Calculated properties

monoclinic C16H14S4 (P21/c, monoclinic) / r2SCAN+rVV10 / formation energy per atom 0.03 eV atom⁻¹
orthorhombic As2SO6 (P21212, orthorhombic) / r2SCAN+rVV10 / bulk elastic modulus 29 GPa
cubic NaPt3O4 (Pm-3n, cubic) / DFT (r2SCAN) / Pt 5d partial density of states at the Fermi level per eV per Pt atom 0.27 / O 2p partial density of states at the Fermi level per eV per O atom 0.030
monoclinic Ba3SrCu4O8 (Cm, monoclinic), (010) plane strained biaxially by +3% / optPBE-vdW / mean in-plane stress (negative in compression) 4.286 GPa
monoclinic NbBr4 (C2/m, monoclinic) / r2SCAN+rVV10 and r2SCAN / Fröhlich α (electrons) 2.00 / polaronic binding energy of a conduction electron 46 meV / electron polaron mass 2.8 m0 / valence-band Fröhlich constant 3.85 / E_bind of the hole polaron 92 meV
triclinic C30H44P2PtS2 (P-1, triclinic) / r2SCAN+rVV10 / E above hull 147 meV atom⁻¹ / cohesive energy E_c 4.54 eV atom⁻¹ / volumetric mass density 1.63 g/cc / formation energy with SOC -0.064 eV atom⁻¹
rhombohedral S6O18 (R-3, rhombohedral) / GW (G₀W₀@r2SCAN) / calculated band-gap energy 9.70 eV
tetragonal WRu2Ni (P4/mmm, tetragonal), under uniaxial strain of -1% in the [001] direction / DFT (PBEsol) / volume 13.1 Å³ per atom